Simulation summary

1. CCaTaW (space group Amm2): r²SCAN magnetic moment per formula unit 0.00 μB
2. In2VO5 (space group Cmcm): r²SCAN (remark: other calculations of this phase find no net moment) magnetic moment per formula unit 1.00 μB
3. CrS3V (space group P-1): r²SCAN magnetic moment per formula unit 2.0 μB
4. C2MoTi (space group R-3m): r2SCAN+rVV10 magnetic moment per formula unit 0.00 μB
5. K2SnBi (space group P21/m): r²SCAN magnetic moment per formula unit 0.00 μB
6. Br2MoO (space group C2/m): r2SCAN+U+rVV10 magnetic moment per formula unit 0.00 μB
7. Ag2HgS2Se2Sn (space group P1): r2SCAN+rVV10 magnetic moment per formula unit 0.00 μB
8. Al3FeRu4 (space group P4/mmm): rev-vdW-DF2 magnetic moment per formula unit 0.00 μB
9. Co4PdSi5 (space group P4/m): HSE06 (remark: another spin order may be lower) magnetic moment per formula unit 3.02 μB
10. KMn2F7 (space group Cmmm): TM (remark: another spin order may be lower) magnetic moment per formula unit 8.0 μB
11. Ga2Nb3O8 (space group P63mc): r²SCAN (remark: the magnetic order is undecided) magnetic moment per formula unit 1.00 μB
12. BaMnGe (space group P4/nmm): GGA-PBE (remark: doubtful: this method may have relaxed the cell to another structure than the given one; other calculations of this phase find no net moment) magnetic moment per formula unit 2.28 μB
13. BaCd2I6 (space group P-3m1): HSE06+D3 magnetic moment per formula unit 0.00 μB
14. Cl5Rb (space group Cm): r2SCAN+rVV10 magnetic moment per formula unit 0.00 μB
15. GdH2O2Y (space group Pmc21): r²SCAN magnetic moment per formula unit 0.00 μB
16. Bi2IO4Y (space group P4/mmm): r²SCAN magnetic moment per formula unit 0.00 μB
17. LiO4Ru2 (space group Pnma): r²SCAN (remark: the magnetic order is undecided) magnetic moment per formula unit 0.00 μB
18. EuO (space group Fm-3m): PBE0 magnetic moment per formula unit 7.0 μB
19. GaO2Rb (space group I-42d): r²SCAN magnetic moment per formula unit 0.00 μB
20. O9RuSr3TiZr (space group P3m1): HSEsol (remark: another spin order may be lower) magnetic moment per formula unit 2.00 μB
21. ScZn11 (space group Pm-3m): r²SCAN magnetic moment per formula unit 0.00 μB
22. MoNi2Rh (space group Pmm2): r²SCAN magnetic moment per formula unit 0.00 μB
23. HfNNi (space group P4/nmm): GGA-PBE magnetic moment per formula unit 0.00 μB
24. BaMo2O4 (space group Imma): PBEsol+SOC magnetic moment per formula unit 0.00 μB
25. Al2MnRh (space group P4/mmm): r²SCAN magnetic moment per formula unit 2.58 μB
26. CoFeRb2S4 (space group Fddd): r2SCAN+rVV10 magnetic moment per formula unit 1.00 μB
27. Lu2MgO6Pt (space group P21/c): r²SCAN magnetic moment per formula unit 0.00 μB
28. BBaS3 (space group P1): r2SCAN+rVV10 magnetic moment per formula unit 0.00 μB
29. AlKSe2 (space group I4/mcm): r²SCAN magnetic moment per formula unit 0.00 μB
30. Al3CrO6 (space group R3): r²SCAN magnetic moment per formula unit 0.00 μB
31. Bi7La2O14 (space group P1): r²SCAN magnetic moment per formula unit 0.00 μB
32. AlNb8O32Y7 (space group P1): r2SCANh magnetic moment per formula unit 0.00 μB